Calculated properties

1. GaN covered by a-Si0.6Zn0.4O0.97N0.42: r²SCAN with hybrid band edges (remark: a learned potential made the glass) valence-band offset ΔEv (barrier for holes) -0.089 eV